Simulation summary

ordered Ge0.125Si0.875 [P-43m] | the study of doping limits (r2SCAN, against HSE06's band edges) | p-type Fermi level limit above Ev: -1.45 eV | n-type Fermi-level limit below EC: -1.38 eV
zinc blende magnesium telluride | the study of doping limits (r2SCAN+rVV10, against HSE06's band edges) | p-type Fermi level limit above Ev: 0.31 eV | n-type Fermi-level limit below EC: -0.04 eV | lower of the two doping limits, each measured into the gap from its band edge: -0.04 eV